In<sub>2</sub>Au<sub>2</sub>Ba<sub>7</sub> (Cmmm, #65) by r²SCAN → distance to the convex hull 86 meV per atom, cohesive energy E<sub>c</sub> 2.81 eV atom⁻¹, total density of states (TDOS) at E<sub>F</sub> 1.02 per eV per atom, bare electronic specific heat coefficient γ 26.5 mJ/(mol K²), mass per unit volume 5.44 g/cm^3, heat of formation with spin-orbit effects included -0.461 eV atom⁻¹
Zn<sub>4</sub>CuNi<sub>3</sub> (I4/mmm, #139) by r²SCAN → distance to the convex hull 3 meV per atom, cohesive energy E<sub>c</sub> 3.18 eV atom⁻¹, total density of states (TDOS) at E<sub>F</sub> 0.29 per eV per atom, bare electronic specific heat coefficient γ 5.52 mJ/(mol K²), mass per unit volume 8.84 g/cm^3
HfTaNb2 (Fm-3m) by r²SCAN → distance to the convex hull 87 meV per atom, cohesive energy E<sub>c</sub> 6.71 eV atom⁻¹, total density of states (TDOS) at E<sub>F</sub> 1.67 per eV per atom, bare electronic specific heat coefficient γ 15.80 mJ/(mol K²), mass per unit volume 11.99 g/cm^3, heat of formation with spin-orbit effects included 0.078 eV atom⁻¹
BiRh<sub>3</sub>Te (Pmc2<sub>1</sub>, #26) by r²SCAN → distance to the convex hull 97 meV per atom, cohesive energy E<sub>c</sub> 4.33 eV atom⁻¹, total density of states (TDOS) at E<sub>F</sub> 0.62 per eV per atom, bare electronic specific heat coefficient γ 7.30 mJ/(mol K²), mass per unit volume 10.64 g/cm^3, heat of formation with spin-orbit effects included -0.112 eV atom⁻¹
Ni<sub>12</sub>Co<sub>5</sub>Fe (Cmmm, #65) by r²SCAN → distance to the convex hull 16 meV per atom, cohesive energy E<sub>c</sub> 4.70 eV atom⁻¹, total density of states (TDOS) at E<sub>F</sub> 0.79 per eV per atom, bare electronic specific heat coefficient γ 33.3 mJ/(mol K²), mass per unit volume 9.16 g/cm^3
Cr<sub>4</sub>Zr<sub>2</sub>Si<sub>3</sub>C<sub>3</sub> (C2/c, #15) by r²SCAN → distance to the convex hull 51 meV per atom, cohesive energy E<sub>c</sub> 5.61 eV atom⁻¹, total density of states (TDOS) at E<sub>F</sub> 0.39 per eV per atom, bare electronic specific heat coefficient γ 11.0 mJ/(mol K²), mass per unit volume 5.94 g/cm^3
Ag<sub>3</sub>CsBr<sub>6</sub> (P1, #1) by r2SCAN+rVV10 → distance to the convex hull 57 meV per atom, cohesive energy E<sub>c</sub> 2.60 eV atom⁻¹, total density of states (TDOS) at E<sub>F</sub> 0.11 per eV per atom, bare electronic specific heat coefficient γ 2.5 mJ/(mol K²), mass per unit volume 5.27 g/cm^3
Au<sub>10</sub>Pd<sub>2</sub>La (Fmmm, #69) by r²SCAN → distance to the convex hull 19 meV per atom, cohesive energy E<sub>c</sub> 3.87 eV atom⁻¹, total density of states (TDOS) at E<sub>F</sub> 0.33 per eV per atom, bare electronic specific heat coefficient γ 10.0 mJ/(mol K²), mass per unit volume 15.71 g/cm^3, heat of formation with spin-orbit effects included -0.302 eV atom⁻¹
Sn<sub>3</sub>RhCa<sub>3</sub> (C2/m, #12) by r²SCAN → distance to the convex hull 2 meV per atom, cohesive energy E<sub>c</sub> 3.82 eV atom⁻¹, total density of states (TDOS) at E<sub>F</sub> 0.45 per eV per atom, bare electronic specific heat coefficient γ 7.42 mJ/(mol K²), mass per unit volume 5.13 g/cm^3, heat of formation with spin-orbit effects included -0.749 eV atom⁻¹
SnAg<sub>5</sub>Y<sub>6</sub> (Immm, #71) by r²SCAN → distance to the convex hull 33 meV per atom, cohesive energy E<sub>c</sub> 3.94 eV atom⁻¹, total density of states (TDOS) at E<sub>F</sub> 0.60 per eV per atom, bare electronic specific heat coefficient γ 17.0 mJ/(mol K²), mass per unit volume 6.76 g/cm^3, heat of formation with spin-orbit effects included -0.412 eV atom⁻¹
Sn<sub>7</sub>Ru<sub>5</sub> (I4mm, #107) by r²SCAN → distance to the convex hull 64 meV per atom, cohesive energy E<sub>c</sub> 4.61 eV atom⁻¹, total density of states (TDOS) at E<sub>F</sub> 0.85 per eV per atom, bare electronic specific heat coefficient γ 24.1 mJ/(mol K²), mass per unit volume 9.45 g/cm^3, heat of formation with spin-orbit effects included -0.080 eV atom⁻¹
Zn<sub>2</sub>Cd<sub>2</sub>KP<sub>3</sub> (R-3m, #166) by r²SCAN → distance to the convex hull 67 meV per atom, cohesive energy E<sub>c</sub> 2.31 eV atom⁻¹, total density of states (TDOS) at E<sub>F</sub> 0.015 per eV per atom, bare electronic specific heat coefficient γ 0.24 mJ/(mol K²), mass per unit volume 4.51 g/cm^3
Y<sub>3</sub>Ba<sub>2</sub>Te<sub>6</sub> (C2/m, #12) by r2SCAN+rVV10 → distance to the convex hull 28 meV per atom, cohesive energy E<sub>c</sub> 4.78 eV atom⁻¹, total density of states (TDOS) at E<sub>F</sub> 0.30 per eV per atom, bare electronic specific heat coefficient γ 7.9 mJ/(mol K²), mass per unit volume 5.32 g/cm^3, heat of formation with spin-orbit effects included -1.815 eV atom⁻¹
InAu<sub>2</sub>Ca (P6<sub>3</sub>/mmc, #194) by r²SCAN → distance to the convex hull 1 meV per atom, cohesive energy E<sub>c</sub> 3.51 eV atom⁻¹, total density of states (TDOS) at E<sub>F</sub> 0.37 per eV per atom, bare electronic specific heat coefficient γ 3.52 mJ/(mol K²), mass per unit volume 10.26 g/cm^3, heat of formation with spin-orbit effects included -0.683 eV atom⁻¹
In<sub>2</sub>Pd<sub>2</sub>Y (P2<sub>1</sub>/m, #11) by r²SCAN → distance to the convex hull 34 meV per atom, cohesive energy E<sub>c</sub> 4.17 eV atom⁻¹, total density of states (TDOS) at E<sub>F</sub> 0.35 per eV per atom, bare electronic specific heat coefficient γ 4.15 mJ/(mol K²), mass per unit volume 8.29 g/cm^3
GaAu<sub>2</sub>Mg<sub>8</sub> (C2/m, #12) by r²SCAN → distance to the convex hull 30 meV per atom, cohesive energy E<sub>c</sub> 2.45 eV atom⁻¹, total density of states (TDOS) at E<sub>F</sub> 0.30 per eV per atom, bare electronic specific heat coefficient γ 7.8 mJ/(mol K²), mass per unit volume 5.00 g/cm^3, heat of formation with spin-orbit effects included -0.340 eV atom⁻¹